Calculated properties

With AK13, we obtain for Ac3LiNa2Sb3H3 in R32, rhombohedral a mh* (harmonic average over directions) of 0.657 m0. Calculations on intermetallic RhIr5 in Cmmm, orthorhombic with r²SCAN yield a N(EF) including spin-orbit coupling of 0.88 per eV per atom and an E_coh (SOC) of 6.22 eV atom⁻¹. With r²SCAN, we obtain for yttrium nickel phosphide (YNi4P3) in P4/mmm, tetragonal a nearest-neighbour Ni–P distance of 2.24 Å and a nearest-neighbour Y–P distance of 2.93 Å. Calculations on Cs3Sr2Br5Cl2 in I4/mmm with r²SCAN+rVV10 yield a hole eff. mass (ab plane) of 4.1 m0. With LDA, we obtain for a substitutional S impurity at the As site (S_{As}) (next to 1 Al and 3 Ga) in Al5GaAs3Sb3 in P3m1, trigonal (on 1 of 12 sublattice sites) (remark: doubtful: it includes the strain energy of another functional's geometry) an energy of substitution of -0.13 eV. Calculations on Mg2FeMoO6 in P1 with r²SCAN+U yield a me* (9° from [110]) of 2.1 m0, a me* (11° from [1−10]) of 2.9 m0 and a me* at 6° from the ab-plane normal of 15 m0. Calculations on strontium tin selenide (SrSn3Se4) in Pm, monoclinic with r²SCAN+rVV10 yield a calculated direct gap Eg,dir with spin-orbit coupling included of 0.75 eV. With r²SCAN, we obtain for In2Cd2PdNiLi2 in P-4m2, tetragonal an In 5s PDOS per atom integrated over occupied states of 1.4, a centre of gravity of the occupied In 5s states with respect to the Fermi energy of -5.95 eV, an In 5p PDOS per atom integrated over occupied states of 2.9 and a centre of gravity of the occupied In 5p states with respect to the Fermi energy of -2.75 eV.